P-type transport in Ge1 Sc2 Te4 (C2/m) was studied in r²SCAN + SOC (remark: The undoped crystal's own electrons and holes change the coefficient by 10 μV/K or more up to 10¹⁹ per cm³ at 600 K and up to 10²⁰ at 900 K, and the second set's often at heavier doping and lower temperature too. Those values, of which some even have their sign reversed, hang on the gap, and on giving electrons and holes the same relaxation time. r2SCAN usually makes a gap too narrow. HSE06 gives these bands a gap of 0.66 eV), where its thermoelectric power (TEP) at 300 K with doping of 1e+18 per cubic centimetre equals 467 μV K⁻¹, its thermoelectric power (TEP) at 300 K with doping of 1e+19 per cubic centimetre equals 276 μV K⁻¹, its thermoelectric power (TEP) at 300 K with doping of 1e+20 per cubic centimetre equals 115 μV K⁻¹ and its thermoelectric power (TEP) at 300 K with doping of 1e+21 per cubic centimetre equals 43 μV K⁻¹. Within r²SCAN + SOC, negative charge carriers (e⁻) in O5 Si2 Sr1 (Cmce) is found to have a thermoelectric power (TEP) at 300 K with doping of 1e+18 per cubic centimetre of -390 μV K⁻¹, a thermoelectric power (TEP) at 300 K with doping of 1e+19 per cubic centimetre of -201 μV K⁻¹ and a thermoelectric power (TEP) at 300 K with doping of 1e+20 per cubic centimetre of -67 μV K⁻¹. Holes in epsilon-Ag2V4O11 (C2/m) was studied in HSE06 + SOC, where its thermoelectric power (TEP) at 300 K with doping of 1e+18 per cubic centimetre equals 681 μV K⁻¹, its thermoelectric power (TEP) at 300 K with doping of 1e+19 per cubic centimetre equals 483 μV K⁻¹, its thermoelectric power (TEP) at 300 K with doping of 1e+20 per cubic centimetre equals 284 μV K⁻¹ and its thermoelectric power (TEP) at 300 K with doping of 1e+21 per cubic centimetre equals 92 μV K⁻¹. Holes in kalsilite (KAlSiO4) (P63) was studied in HSE06 + SOC, where its thermoelectric power (TEP) at 300 K with doping of 1e+18 per cubic centimetre equals 693 μV K⁻¹, its thermoelectric power (TEP) at 300 K with doping of 1e+19 per cubic centimetre equals 496 μV K⁻¹, its thermoelectric power (TEP) at 300 K with doping of 1e+20 per cubic centimetre equals 305 μV K⁻¹ and its thermoelectric power (TEP) at 300 K with doping of 1e+21 per cubic centimetre equals 152 μV K⁻¹. Negative charge carriers (e⁻) in Bi3 Sc1 Se6 (P2₁/m) was studied in HSE06 + SOC, where its thermoelectric power (TEP) at 300 K with doping of 1e+18 per cubic centimetre equals -459 μV K⁻¹, its thermoelectric power (TEP) at 300 K with doping of 1e+19 per cubic centimetre equals -272 μV K⁻¹, its thermoelectric power (TEP) at 300 K with doping of 1e+20 per cubic centimetre equals -116 μV K⁻¹ and its thermoelectric power (TEP) at 300 K with doping of 1e+21 per cubic centimetre equals 1 μV K⁻¹. Within HSE06 + SOC, p-type transport in Bi2 Ge3 Te6 (R-3m) is found to have a thermoelectric power (TEP) at 300 K with doping of 1e+18 per cubic centimetre of 409 μV K⁻¹, a thermoelectric power (TEP) at 300 K with doping of 1e+19 per cubic centimetre of 278 μV K⁻¹ and a thermoelectric power (TEP) at 300 K with doping of 1e+20 per cubic centimetre of 171 μV K⁻¹. Holes in ZnGeN2 (I-42d) was studied in r²SCAN + SOC, where its thermoelectric power (TEP) at 300 K with doping of 1e+18 per cubic centimetre equals 527 μV K⁻¹, its thermoelectric power (TEP) at 300 K with doping of 1e+19 per cubic centimetre equals 338 μV K⁻¹, its thermoelectric power (TEP) at 300 K with doping of 1e+20 per cubic centimetre equals 190 μV K⁻¹ and its thermoelectric power (TEP) at 300 K with doping of 1e+21 per cubic centimetre equals 89 μV K⁻¹. Electrons in orthorhombic GeS2 (Fdd2) was studied in HSE06 + SOC, where its thermoelectric power (TEP) at 300 K with doping of 1e+18 per cubic centimetre equals -621 μV K⁻¹, its thermoelectric power (TEP) at 300 K with doping of 1e+19 per cubic centimetre equals -423 μV K⁻¹, its thermoelectric power (TEP) at 300 K with doping of 1e+20 per cubic centimetre equals -228 μV K⁻¹ and its thermoelectric power (TEP) at 300 K with doping of 1e+21 per cubic centimetre equals -66 μV K⁻¹. Within r²SCAN + SOC, p-type transport in N6 Sc1 W2 Y1 (C2/c) is found to have a thermoelectric power (TEP) at 300 K with doping of 1e+18 per cubic centimetre of 557 μV K⁻¹, a thermoelectric power (TEP) at 300 K with doping of 1e+19 per cubic centimetre of 360 μV K⁻¹, a thermoelectric power (TEP) at 300 K with doping of 1e+20 per cubic centimetre of 177 μV K⁻¹ and a thermoelectric power (TEP) at 300 K with doping of 1e+21 per cubic centimetre of 59 μV K⁻¹. Within HSE06 + SOC, negative charge carriers (e⁻) in As1 F1 O4 Ti1 (C2/c) is found to have a thermoelectric power (TEP) at 300 K with doping of 1e+18 per cubic centimetre of -670 μV K⁻¹, a thermoelectric power (TEP) at 300 K with doping of 1e+19 per cubic centimetre of -473 μV K⁻¹, a thermoelectric power (TEP) at 300 K with doping of 1e+20 per cubic centimetre of -283 μV K⁻¹ and a thermoelectric power (TEP) at 300 K with doping of 1e+21 per cubic centimetre of -122 μV K⁻¹. Within r²SCAN + SOC, negative charge carriers (e⁻) in o-LiBH₄ is found to have a thermoelectric power (TEP) at 300 K with doping of 1e+18 per cubic centimetre of -664 μV K⁻¹, a thermoelectric power (TEP) at 300 K with doping of 1e+19 per cubic centimetre of -467 μV K⁻¹, a thermoelectric power (TEP) at 300 K with doping of 1e+20 per cubic centimetre of -283 μV K⁻¹ and a thermoelectric power (TEP) at 300 K with doping of 1e+21 per cubic centimetre of -130 μV K⁻¹. P-type transport in Ba1 Bi1 F1 Se2 (P4/nmm) was studied in HSE06 + SOC, where its thermoelectric power (TEP) at 300 K with doping of 1e+18 per cubic centimetre equals 536 μV K⁻¹, its thermoelectric power (TEP) at 300 K with doping of 1e+19 per cubic centimetre equals 338 μV K⁻¹, its thermoelectric power (TEP) at 300 K with doping of 1e+20 per cubic centimetre equals 137 μV K⁻¹ and its thermoelectric power (TEP) at 300 K with doping of 1e+21 per cubic centimetre equals 41 μV K⁻¹. Within HSE06 + SOC, p-type transport in Mo1 O3 (Pc) is found to have a thermoelectric power (TEP) at 300 K with doping of 1e+18 per cubic centimetre of 650 μV K⁻¹, a thermoelectric power (TEP) at 300 K with doping of 1e+19 per cubic centimetre of 452 μV K⁻¹, a thermoelectric power (TEP) at 300 K with doping of 1e+20 per cubic centimetre of 254 μV K⁻¹ and a thermoelectric power (TEP) at 300 K with doping of 1e+21 per cubic centimetre of 67 μV K⁻¹. Negative charge carriers (e⁻) in P2 S7 (P2₁/c) was studied in HSE06 + SOC, where its thermoelectric power (TEP) at 300 K with doping of 1e+18 per cubic centimetre equals -607 μV K⁻¹, its thermoelectric power (TEP) at 300 K with doping of 1e+19 per cubic centimetre equals -409 μV K⁻¹, its thermoelectric power (TEP) at 300 K with doping of 1e+20 per cubic centimetre equals -214 μV K⁻¹ and its thermoelectric power (TEP) at 300 K with doping of 1e+21 per cubic centimetre equals -47 μV K⁻¹. P-type transport in H2 O4 P1 Tl1 (P2₁/c) was studied in r²SCAN + SOC, where its thermoelectric power (TEP) at 300 K with doping of 1e+18 per cubic centimetre equals 640 μV K⁻¹, its thermoelectric power (TEP) at 300 K with doping of 1e+19 per cubic centimetre equals 442 μV K⁻¹, its thermoelectric power (TEP) at 300 K with doping of 1e+20 per cubic centimetre equals 250 μV K⁻¹ and its thermoelectric power (TEP) at 300 K with doping of 1e+21 per cubic centimetre equals 100 μV K⁻¹. Within HSE06 + SOC, negative charge carriers (e⁻) in Ca1 Lu2 O4 (Fd-3m) is found to have a thermoelectric power (TEP) at 300 K with doping of 1e+18 per cubic centimetre of -378 μV K⁻¹, a thermoelectric power (TEP) at 300 K with doping of 1e+19 per cubic centimetre of -190 μV K⁻¹ and a thermoelectric power (TEP) at 300 K with doping of 1e+20 per cubic centimetre of -57 μV K⁻¹.